Computed values

Q: What does PBEsol+DMFT give for the barium iridium rhodium phosphide BaIrRhP$_{2}$ (I$\bar{4}$m2)?
A: The electronic specific heat coefficient C$_{el}$/T is 6.160 mJ/(mol K²).

Q: What does PBEsol+DMFT give for intermetallic Ti$_{2}$PtAl$_{3}$ (P6$_{3}$/mmc)?
A: The electronic specific heat coefficient C$_{el}$/T is 22.368 mJ/(mol K²).

Q: What does PBEsol+DMFT give for intermetallic TaRhCoZn (F$\bar{4}$3m) (under biaxial strain of +2.4% in the (110) plane)?
A: The electronic specific heat coefficient C$_{el}$/T is 12.544 mJ/(mol K²).

Q: What does r2SCAN give for Y2Pt5Au (Pbam)?
A: The E_above_hull is 0.0 meV atom⁻¹, the atomisation energy per atom is 6.04 eV atom⁻¹, the D(E$_{F}$) is 0.40 per eV per atom, the band value of the electronic specific heat coefficient is 7.44 mJ/(mol K²), the mass density is 16.01 g/cm³ and the SOC-corrected formation energy is -0.989 eV atom⁻¹.

Q: What does r2SCAN give for Cr4SnGeN2 (P-6m2)?
A: The E_above_hull is 120 meV atom⁻¹, the atomisation energy per atom is 4.15 eV atom⁻¹, the D(E$_{F}$) is 0.13 per eV per atom, the band value of the electronic specific heat coefficient is 2.56 mJ/(mol K²), the mass density is 7.00 g/cm³ and the SOC-corrected formation energy is -0.315 eV atom⁻¹.

Q: What does PBEsol+DMFT give for the cobalt titanium germanide Co$_{2}$Ti$_{3}$Ge$_{4}$ (C2/m)?
A: The electronic specific heat coefficient C$_{el}$/T is 14.328 mJ/(mol K²).

Q: What does r2SCAN give for SrCa$_{2}$SiO (P4/mmm)?
A: The E_above_hull is 60 meV atom⁻¹, the atomisation energy per atom is 4.25 eV atom⁻¹, the D(E$_{F}$) is 0.006 per eV per atom, the band value of the electronic specific heat coefficient is 0.065 mJ/(mol K²) and the mass density is 3.15 g/cm³.

Q: What does r2SCAN give for the niobium rhodium silicide Nb$_{2}$RhSi$_{2}$ (C2/m)?
A: The E_above_hull is 57 meV atom⁻¹, the atomisation energy per atom is 6.29 eV atom⁻¹, the D(E$_{F}$) is 0.36 per eV per atom, the band value of the electronic specific heat coefficient is 4.20 mJ/(mol K²) and the mass density is 7.58 g/cm³.

Q: What does r2SCAN give for intermetallic FeNi$_{6}$Pt (P$\bar{6}$m2)?
A: The E_above_hull is 61 meV atom⁻¹, the atomisation energy per atom is 4.84 eV atom⁻¹, the D(E$_{F}$) is 1.24 per eV per atom, the band value of the electronic specific heat coefficient is 23.36 mJ/(mol K²), the mass density is 10.98 g/cm³ and the SOC-corrected formation energy is -0.061 eV atom⁻¹.

Task: estimate the PBEsol+DMFT result for HfMoS3Te (P3m1) (+0.8% biaxial strain in the (0001) plane).
Answer: electronic specific heat coefficient C$_{el}$/T 5.046 mJ/(mol K²)

Q: What does r2SCAN give for Y$_{4}$PtSe$_{2}$S (P2/m)?
A: The E_above_hull is 24 meV atom⁻¹, the atomisation energy per atom is 5.69 eV atom⁻¹, the D(E$_{F}$) is 0.50 per eV per atom, the band value of the electronic specific heat coefficient is 9.36 mJ/(mol K²), the mass density is 6.47 g/cm³ and the SOC-corrected formation energy is -1.915 eV atom⁻¹.

Task: estimate the PBEsol+DMFT result for intermetallic TiRu$_{5}$ (P$\bar{6}$2m).
Answer: electronic specific heat coefficient C$_{el}$/T 24.024 mJ/(mol K²)